DFT results

crystal; symmetry; functional; remark; result
Dy3Pt5Ga6; Pmmn; r2SCAN meta-GGA; -; cell volume V (Z = 2) 498.7 Å³
C5H4CuNS; #15; r2SCAN+rVV10; -; "unit cell volume 1650 Å³; number of atoms in the cell 144; volume per atom 11.46 Å³"
CdBaNaP; #129; DFT (PBEsol); -; cell volume V (8 atoms) 221.3 Å³
SnIn2Se2Te2; I-4m2; DFT (PBEsol); -; "volume of the unit cell (14 atoms) 394.5 Å³; volume per atom 28.18 Å³"
Ca2Ge; #225; r2SCAN meta-GGA; -; "unit cell volume (Z = 4) 370.2 Å³; volume per atom 30.85 Å³"
Bi3SbTe6; #8; PET-OMAD-S+D3(BJ) (machine-learned potential); -; "unit-cell volume 630.8 Å³; number of formula units Z 2"
Co4La2MgGe4; #63; DFT (PBE); -; unit cell volume (Z = 4) 778.8 Å³
ZnCdMg30O32; #123; r2SCAN meta-GGA; -; "cell volume V 604.8 Å³; number of atoms in the cell 64; volume per atom 9.450 Å³"
SnCdAg2Br6; #146; r2SCAN+rVV10; -; "conventional cell volume (hexagonal axes, 30 atoms) 862.5 Å³; volume per atom 28.75 Å³"
HfZrTiSe4S2; Cm; rVV10; -; "unit cell volume 430.4 Å³; number of atoms in the cell 18; volume per atom 23.91 Å³"
GdPt2; Fd-3m; LAK; -; unit cell volume (24 atoms) 471.1 Å³
In3P2As; #119; PBE+D4; -; "volume of the unit cell 320.9 Å³; number of formula units Z 2"
Ni5PtPdCo2; #8; HSE06 hybrid DFT; doubtful: the cell isn't fully relaxed; "cell volume V 227.7 Å³; number of atoms in the cell 18; volume per atom 12.65 Å³"
Nb2LiKO6; #146; DFT (PBEsol); -; "unit cell volume (hexagonal axes) 370.8 Å³; number of atoms in the cell 30"
ScRbSbH; #156; DFT-LDA; -; conventional cell volume (4 atoms) 113.3 Å³
Zr2Si3C5; #119; MACE-MPA-0 (machine-learned potential); -; cell volume V (Z = 2) 252.9 Å³
Rh3Ru; #194; r2SCAN meta-GGA; -; "unit cell volume 109.4 Å³; number of formula units Z 2; volume per atom 13.67 Å³"
TiMo2Hf2O10; #160; DFT (PBEsol); -; unit cell volume (hexagonal axes, Z = 3) 448.8 Å³
MgCaTe2; #166; r2SCAN+rVV10; -; "volume of the unit cell (hexagonal axes, Z = 3) 347.2 Å³; volume per atom 28.93 Å³"
Bi2Te3; #166; GFN1-xTB (tight binding); -; "unit cell volume (hexagonal axes) 453.4 Å³; number of atoms in the cell 15"
KLaCrO4; I4mm; DFT (PBE); -; unit-cell volume (Z = 2) 186.4 Å³
BiLiS2; #166; SevenNet-0 (machine-learned potential); -; "unit cell volume (hexagonal axes) 261.4 Å³; number of atoms in the cell 12"
Al3Sc2Y3O12 garnet; -; revTPSS; -; volume of the conventional unit cell (160 atoms) 1888 Å³
Pd3K2Sb; #166; r2SCAN meta-GGA; -; unit cell volume (hexagonal axes, 18 atoms) 388.3 Å³
cubic MoFeSr2O6; -; r2SCAN meta-GGA; -; "volume of the conventional unit cell 491.6 Å³; number of atoms in the cell 40"
EuLiPSe4; #40; r2SCAN meta-GGA; -; "volume of the unit cell 726.3 Å³; number of atoms in the cell 28"
AlGaIn2Sb4; #156; DFT (PBE); -; "cell volume 265.7 Å³; number of formula units Z 1; volume per atom 33.22 Å³"
Ga3Al2As5; Cm; DFT-LDA; -; "unit cell volume (20 atoms) 445.2 Å³; volume per atom 22.26 Å³"
Bi2Ca2Ra2O; #139; r2SCAN+rVV10; -; cell volume V (14 atoms) 456.5 Å³
CaSr; #123; r2SCAN meta-GGA; -; unit cell volume (2 atoms) 99.56 Å³
FePb2O2F2; #139; HSE03; -; "volume of the conventional unit cell (Z = 2) 219.8 Å³; volume per atom 15.70 Å³"
K2Ni3Se4O12; C2/m; PBE+U; -; unit-cell volume (Z = 2) 656.5 Å³